Computed values

[DFT (r2SCAN)] monoclinic Li2MnCrO4 (lithium manganese chromium oxide) (C2/c): maximum zone-center phonon frequency without the nonanalytic correction = 613 cm^-1, strongest IR peak intensity normalized to the sum of all IR intensities = 15 %, integrated intensity of the strongest infrared band = 829 km/mol per formula unit, total IR intensity per unit volume = 80.45 km/mol per Å³, wavenumber of the most intense infrared absorption band = 455 cm^-1